Q: What does PBE give for InH₂F [P4/mmm]?
A: The cell volume is 63.60 Å³ and the number of atoms in the cell is 4.

Task: estimate the r2SCAN+U result for FeGe₃O₈ [Cmmm].
Answer: cell volume (24 atoms) 220.8 Å³

Task: estimate the LDA result for UFeS₃ [Cmcm].
Answer: cell volume (20 atoms) 309.8 Å³ and volume per atom 15.49 Å³

Task: estimate the r2SCAN result for YbNiBeSi2 [I-4m2].
Answer: cell volume 143.4 Å³ and number of atoms in the cell 10

Task: estimate the PET-OMat-S (machine-learned potential) result for Rb₂CuAgHfTe₄ [C222].
Answer: cell volume (18 atoms) 622.8 Å³ and volume per atom 34.60 Å³

Task: estimate the r2SCAN result for Co₄CuAgAl₄ [Pm] (remark: doubtful).
Answer: cell volume 129.5 Å³ and number of atoms in the cell 10

Q: What does PET-OMat-S (machine-learned potential) give for ZnAlBiTe [R3m]?
A: The cell volume (hexagonal axes, Z = 3) is 381.0 Å³ and the volume per atom is 31.75 Å³.

Task: estimate the PBE result for TaP [P-6m2].
Answer: cell volume 31.85 Å³ and number of atoms in the cell 2

Task: estimate the r2SCAN result for CrMn₃NiSb₄ [Pm].
Answer: cell volume 181.8 Å³ and number of formula units Z 1

Q: What does BEEF-vdW give for MgPtGa [P6₃/mmc]?
A: The cell volume is 101.3 Å³, the number of formula units Z is 2 and the volume per atom is 16.88 Å³.

Q: What does PET-OMAD-S+D3(BJ) (machine-learned potential) give for TiS₃ [P2₁/m]?
A: The cell volume is 133.2 Å³, the number of atoms in the cell is 8 and the volume per atom is 16.65 Å³.

Q: What does revTPSS give for PtGe [F-43m]?
A: The cell volume is 171.8 Å³, the number of formula units Z is 4 and the volume per atom is 21.48 Å³.

Task: estimate the AM05 result for LaCu2Ga [R-3m].
Answer: cell volume (hexagonal axes, 12 atoms) 227.0 Å³

Task: estimate the PET-OMat-S (machine-learned potential) result for Au₅Sn [R32].
Answer: cell volume (hexagonal axes) 340.1 Å³ and number of atoms in the cell 18

Task: estimate the PBEsol result for CdSSe4 [Pmn21].
Answer: cell volume (12 atoms) 391.6 Å³ and volume per atom 32.63 Å³

Task: estimate the HSE06 result for YTiVIr₂ [F222].
Answer: cell volume (Z = 4) 366.7 Å³

Task: estimate the r2SCAN result for Sn₂ZrTiO₆ [R3m].
Answer: cell volume (hexagonal axes, 30 atoms) 408.3 Å³

Q: What does r2SCAN+rVV10 give for TbOBr [P4/nmm]?
A: The cell volume is 120.6 Å³ and the number of formula units Z is 2.

Q: What does r2SCAN give for MgPd₄Cu [Cmmm]?
A: The cell volume (Z = 2) is 173.4 Å³.

Q: What does PBEsol+D3 give for rock-salt BP?
A: The cell volume is 77.97 Å³ and the number of atoms in the cell is 8.

Q: What does r2SCAN give for TaMoB3 [Cmcm]?
A: The cell volume is 192.2 Å³ and the number of atoms in the cell is 20.

Q: What does r2SCAN+rVV10 give for CaGa₂S₄ [R3̄m]?
A: The cell volume (hexagonal axes, Z = 3) is 468.9 Å³.

Q: What does TM give for La₂Hf₂O₇ [C2/m]?
A: The cell volume is 392.7 Å³ and the number of formula units Z is 2.

Q: What does PBEsol give for Pb₃SiO₈ [Immm]?
A: The cell volume (24 atoms) is 298.9 Å³.

Task: estimate the r2SCAN result for Zr₂Cu₄Zn [R3̄m].
Answer: cell volume (hexagonal axes) 319.0 Å³ and number of atoms in the cell 21

Task: estimate the r2SCAN+rVV10 result for RbLiSiAs2 [C2/m].
Answer: cell volume (20 atoms) 479.4 Å³ and volume per atom 23.97 Å³

Q: What does PBEsol give for Mg₃CdO₄ [Pmmm]?
A: The cell volume is 83.45 Å³ and the number of atoms in the cell is 8.

Q: What does MS2 give for rock-salt ScN [Fm3̄m]?
A: The cell volume is 91.10 Å³, the number of atoms in the cell is 8 and the volume per atom is 11.39 Å³.

Q: What does PBEsol give for Ni2Cu2Zn [R-3m]?
A: The cell volume (hexagonal axes) is 169.0 Å³, the number of formula units Z is 3 and the volume per atom is 11.27 Å³.

Task: estimate the r2SCAN result for AlIn₂GaPAs₃ [Cm].
Answer: cell volume 796.4 Å³ and number of formula units Z 4

Task: estimate the r2SCAN+rVV10 result for SnP₂O₇ [R3̄].
Answer: cell volume (hexagonal axes) 407.1 Å³ and number of atoms in the cell 30

Task: estimate the r2SCAN+D3(BJ) result for RuO4 [C2/c].
Answer: cell volume 291.0 Å³ and number of formula units Z 4